formula, theory, remark, result
SrTa₄O₁₁(112̄0)/CdGeAs₂(100) heterojunction, r2SCAN+rVV10 with HSE06 band edges, -, valence offset (film less substrate) -3.75 eV; conduction offset (film less substrate) 0.71 eV
triclinic HfZrO₄(001) [baddeleyite (001)]/AlPO₄(101̄0) heterojunction, r2SCAN+rVV10 with HSE06 band edges, -, valence offset (film less substrate) 2.80 eV; conduction offset (film less substrate) 0.33 eV
P-4m2 InGaSb2(100) [zincblende (110)] on F-43m GaSb(110), r2SCAN+rVV10 with HSE06 band edges, not checked against measurements, valence offset (film less substrate) 0.10 eV; conduction offset (film less substrate) -0.40 eV
Ca₄P₂O(101)/Mg₂Sn(111) heterojunction, r2SCAN+rVV10 with HSE06 band edges, -, valence offset (film less substrate) -1.19 eV; conduction offset (film less substrate) 0.80 eV
RbDyO₂(101̄4)/rhombohedral Al₂O₃(112̄3) heterojunction, r2SCAN+rVV10 with HSE06 band edges, 4f levels left out, valence offset (film less substrate) 0.563 eV; conduction offset (film less substrate) -2.60 eV
"rhombohedral Al₂O₃(011̄2)/SrSb₂O₆(112̄0) heterojunction, coincidence cell 2", r2SCAN+rVV10 with HSE06 band edges, -, valence offset (film less substrate) 0.248 eV; conduction offset (film less substrate) 3.59 eV
AlN(101̄0)/CaGa₂As₂(101̄4) heterojunction, r2SCAN+rVV10 with HSE06 band edges, -, valence offset (film less substrate) -3.40 eV; conduction offset (film less substrate) 1.84 eV
CdTe(110)/tetragonal PbTiO₃(100) heterojunction, r2SCAN+rVV10 with HSE06 band edges, -, valence offset (film less substrate) 1.38 eV; conduction offset (film less substrate) -0.19 eV
Al₄C₃(0001)/TiO₂(110) [P4₂/mnm] heterojunction, r2SCAN+rVV10 with HSE06 band edges, -, valence offset (film less substrate) 2.51 eV; conduction offset (film less substrate) 1.28 eV
Si(100)/SrTiN₂(001) heterojunction, r2SCAN+rVV10 with HSE06 band edges, -, valence offset (film less substrate) 1.11 eV; conduction offset (film less substrate) 0.310 eV
As₂Te₃(001)/PdS₂(001) heterojunction, r2SCAN+rVV10 with HSE06 band edges, -, valence offset (film less substrate) 0.35 eV; conduction offset (film less substrate) 0.11 eV
"ZnSnAs₂(100)/AlInAs₂(001) [zincblende (100)] heterojunction, coincidence cell 3", r2SCAN+rVV10 with HSE06 band edges, not checked against measurements, valence offset (film less substrate) 0.38 eV; conduction offset (film less substrate) -0.38 eV
Pnma PbCl2(001) on Pnma GeSe(100), r2SCAN+rVV10 with HSE06 band edges, -, valence offset (film less substrate) -2.35 eV
P2/c MgWO4(010) on F-43m GaN(110), r2SCAN+rVV10 with HSE06 band edges, -, valence offset (film less substrate) -1.86 eV; conduction offset (film less substrate) -0.05 eV
RbLuS₂(0001)/InN(101̄0) heterojunction, r2SCAN+rVV10 with HSE06 band edges, -, valence offset (film less substrate) 1.07 eV; conduction offset (film less substrate) 3.62 eV
Mg₂NF(101)/ZnO(101̄0) heterojunction, r2SCAN+rVV10 with HSE06 band edges, -, valence offset (film less substrate) 0.830 eV; conduction offset (film less substrate) 1.98 eV